Simulation summary

[r2SCAN] Zn4TiGe2SiN8 (P2), gap: HSE06, wavelength: 589, thickness: 500: calculated Kane parameter Ep for the transition across the lowest direct bandgap = 2.18 eV